compound & symmetry & system & functional & result \\
\hline
Zn2GeSiN4 & P21 & (100) surface, ending in ZnGeN over N & r2SCAN & outer atoms move out from slab middle (Zn) 0.22 Å; outer atoms move out from slab middle (Ge) 0.21 Å; outer atoms move out from slab middle (N) -0.36 Å \\
AuAl & P21/m & (110) surface, ending in Al over Al and 2 Au & r2SCAN & outer atoms move out from slab middle (Al) -0.38 Å \\
scheelite-type potassium perrhenate(101) slab & - & O-terminated, with O, Re and O beneath & r2SCAN & outer atoms move out from slab middle (O) -0.10 Å \\
PdH$_2$S$_4$O$_{14}$(100) slab & P2$_1$/c & H-terminated, with O beneath & r2SCAN+rVV10 & outer atoms move out from slab middle (H) -0.51 Å \\
UCoGa(10$\bar{1}$0) slab & P$\bar{6}$2m & terminated by a half-occupied layer of UCoGa, with Ga beneath & r2SCAN & outer atoms move out from slab middle (Co) -0.57 Å; outer atoms move out from slab middle (U) -0.06 Å; outer atoms move out from slab middle (Ga) 0.03 Å \\
zirconium digermanide(001) slab & Cmcm & terminated by a half-occupied layer of ZrGe$_2$, with ZrGe$_2$ beneath & r2SCAN & outer atoms move out from slab middle (Zr) -0.19 Å \\
Y$_5$SbTe$_5$(001) slab & C2/m & terminated by a half-occupied layer of Te, with YTe beneath & r2SCAN+rVV10 & outer atoms move out from slab middle (Te) 0.06 Å \\
calcium acid pyrophosphate(010) slab & C2/c & terminated by 2 H, with 2 O and 2 O beneath & r2SCAN & outer atoms move out from slab middle (H) -0.53 Å \\
C$_4$H$_4$BrCsN$_2$O$_3$(100) slab & P2$_1$/c & Br-terminated, with CsO beneath & r2SCAN+rVV10 & outer atoms move out from slab middle (Br) -0.04 Å \\
NaCrSi$_2$O$_6$(100) slab & C2/c & terminated by a half-occupied layer of NaCr, with O beneath & r2SCAN+U & outer atoms move out from slab middle (Na) -0.01 Å; outer atoms move out from slab middle (Cr) -1.05 Å \\
BaCrSeO$_6$(10$\bar{1}$) slab & C2 & O-terminated, with BaCrSeO$_3$ beneath & r2SCAN & outer atoms move out from slab middle (O) 0.31 Å \\
magnesium scandium selenide spinel(110) slab & - & terminated by a half-occupied layer of Se, with a half-occupied layer of Sc, a half-occupied layer of Se and MgScSe$_2$ beneath & r2SCAN & outer atoms move out from slab middle (Se) 0.12 Å \\
BaMn$_3$(PO$_4$)$_3$(110) slab & Imma & terminated by a half-occupied layer of Mn, with O beneath & r2SCAN & outer atoms move out from slab middle (Mn) -0.77 Å \\
Cs$_2$MnSnTe$_4$(010) slab & Fddd & terminated by 2 Te, with Cs$_2$MnSn beneath & r2SCAN+rVV10 & outer atoms move out from slab middle (Te) -0.10 Å \\
MnIr$_6$Al$_5$(100) slab & Cmmm & MnIr$_6$Al$_5$-terminated, with MnIr$_6$Al$_5$ beneath & r2SCAN & outer atoms move out from slab middle (Ir) -0.11 Å; outer atoms move out from slab middle (Al) 0.09 Å; outer atoms move out from slab middle (Mn) 0.18 Å \\
BaAuP & P63/mmc & (0001) surface, ending in half a plane of AuP over Ba & r2SCAN+rVV10 & outer atoms move out from slab middle (Au) -0.03 Å; outer atoms move out from slab middle (P) -0.36 Å \\
InGeTe2 & R-3m & (0001) surface, ending in half a plane of Ge over Te & r2SCAN+rVV10 & outer atoms move out from slab middle (Ge) -0.21 Å \\
AgCu$_2$SbS$_4$(001) slab & I$\bar{4}$2m & terminated by a half-occupied layer of Cu, with 2 S beneath & r2SCAN & outer atoms move out from slab middle (Cu) -1.10 Å \\
NiAs-type NbS & P63/mmc & (10-11) surface, ending in half a plane of Nb over S & r2SCAN & outer atoms move out from slab middle (Nb) -0.26 Å \\
MoO(SO$_4$) & P$\bar{1}$ & (01$\bar{1}$) surface plane, S-terminated, with O beneath & r2SCAN+U & outer atoms move out from slab middle (S) 0.03 Å \\
YWN3 & Ama2 & (010) surface, ending in N over W & r2SCAN & outer atoms move out from slab middle (N) 0.03 Å \\
Al(OH)$_2$Br·2H$_2$O(010) slab & C2/c & terminated by 2 H, with 2 O beneath & r2SCAN+rVV10 & outer atoms move out from slab middle (H) -0.23 Å \\
CdSb$_2$(100) slab & Pna2$_1$ & CdSb-terminated, with 2 Sb beneath & r2SCAN+rVV10 & outer atoms move out from slab middle (Sb) 0.24 Å; outer atoms move out from slab middle (Cd) -0.53 Å \\
NaCrF$_6$(101) slab & Pnma & terminated by 2 F (out of 3 F), with F, F (out of 3 F) and Cr beneath & r2SCAN+U & outer atoms move out from slab middle (F) -0.10 Å \\
double perovskite La$_2$MgPtO$_6$(010) slab & - & terminated by 2 O, with La beneath & r2SCAN & outer atoms move out from slab middle (O) -0.24 Å \\
CuAgGa4 & P4/mmm & (101) surface, ending in Ga over Ga and CuAg & r2SCAN & outer atoms move out from slab middle (Ga) -0.14 Å \\
Zr$_4$CuSi$_4$(112) slab & C2/m & Si-terminated, with ZrSi beneath & r2SCAN & outer atoms move out from slab middle (Si) 0.02 Å \\
Ag$_2$PO$_4$(111) slab & Fddd & Ag-terminated, with O beneath & r2SCAN & outer atoms move out from slab middle (Ag) -0.55 Å \\
Ca$_2$O(SO$_4$) & C2/m & (20$\bar{1}$) surface plane, terminated by 2 O, with S beneath & r2SCAN & outer atoms move out from slab middle (O) -0.13 Å \\
L10 PdZn & P4/mmm & (100) surface, ending in half a plane of Zn over Pd & r2SCAN & outer atoms move out from slab middle (Zn) -0.10 Å \\
Zr$_2$Ga(101) slab & I4/mcm & Zr-terminated, with Ga beneath & r2SCAN & outer atoms move out from slab middle (Zr) -0.20 Å \\
M-fergusonite lutetium niobate(11$\bar{1}$) slab & - & O-terminated, with Lu beneath & r2SCAN & outer atoms move out from slab middle (O) 0.05 Å \\